Within the study of doping limits (r2SCAN, against HSE06's band edges), CuCd2GaTe4 (I-42m, tetragonal) is found to have a n-type doping limit below the conduction-band bottom of 0.37 eV and a p-type doping limit above the valence-band top of 0.23 eV.

Within the study of doping limits (r2SCAN, against HSE06's band edges), Be2GeSiN4 (I-4, tetragonal) is found to have a n-type doping limit below the conduction-band bottom of 1.28 eV, a p-type doping limit above the valence-band top of 1.38 eV and a higher doping limit of 1.38 eV.